Q: What does r2SCAN give for Sc12In3Sn (#123)?
A: The volume scaling exponent of the magnetic moment is 0.19 and the bulk modulus B is 66.4 GPa.

Q: What does r2SCAN give for BiScO3 (C2/c)?
A: The strongest IR peak position is 285 cm⁻¹, the maximum IR mode intensity is 734 km/mol, the total IR intensity is 5538 km/mol and the highest longitudinal-optic (LO) polar mode frequency is 643 cm⁻¹.

Task: estimate the r2SCAN result for the BaSnIr2O6(001) surface (#12).
Answer: γ_surf 0.74 J m⁻²

Task: estimate the r2SCAN+rVV10 result for FrBiSe2 (R-3m).
Answer: convex hull distance ΔE_hull 0.0 meV atom⁻¹, calculated density 7.13 g cm⁻³ and formation enthalpy with spin-orbit coupling -0.811 eV/atom

Q: What does r2SCAN+rVV10 give for NaMn(SCN)3·3H2O (#147)?
A: The conduction-band effective mass is 17.00 m_e.

Task: estimate the HSE06 result for the B-In pair (BGa–InGa) in GaAs.
Answer: total spin moment for q = 0 0 μB

Q: What does r2SCAN give for Y2NiRh (#51) (1:1 superlattice)?
A: The average bond length from Rh to its 8 closest atoms is 2.799 Å.

Q: What does r2SCAN+rVV10 give for ordered Sb2Se1.5S1.5 (#26)?
A: The sulfur 3p band centre (filled states only, valence band top at zero) is -2.69 eV.

Q: What does Stillinger-Weber (force field) give for Hg3Se2Te (#44)?
A: The softest optical mode frequency at q = 0 (negative if unstable) is 49.32 cm⁻¹.

Q: What does r2SCAN+rVV10 give for amorphous Hf49Ti29Al22 oxide (remark: a learned potential made the glass; this method failed its lab check; its conductivities tend to be low)?
A: The AF thermal conductivity at 100 K is 0.380 W m-1 K-1, the AF thermal conductivity at 150 K is 0.562 W m-1 K-1, the AF thermal conductivity at 200 K is 0.707 W m-1 K-1, the AF thermal conductivity at 250 K is 0.816 W m-1 K-1, the AF thermal conductivity at 400 K is 0.999 W m-1 K-1 and the AF thermal conductivity at 500 K is 1.06 W m-1 K-1.

Task: estimate the r2SCAN result for the AlAs(110)/ErAs interface.
Answer: interfacial energy σ 0.580 J m⁻²

Q: What does r2SCAN+rVV10 give for In2Te2S (#160)?
A: The ΔH_f is -0.49 eV/atom.